[DFT (r2SCAN)] TiP2 (I4/mcm): ħω_p (intraband, unscreened) = 2.98 eV, minimum unscreened ħω_p over polarizations = 2.64 eV, first (lowest) plasmon energy = 20.89 eV, interband transition threshold = 0.60 eV, total solar absorptance of an opaque surface = 52 %, VLT (10 nm film) = 19 %